With MACE-MPA-0 (machine-learned potential), we obtain for Ni2InAl3 [Fmm2] a unit-cell volume of 362.1 Å³ and a number of formula units Z of 4. Calculations on ZnFe [P4/mmm] with r2SCAN meta-GGA yield a unit-cell volume of 25.00 Å³ and a number of atoms in the cell of 2.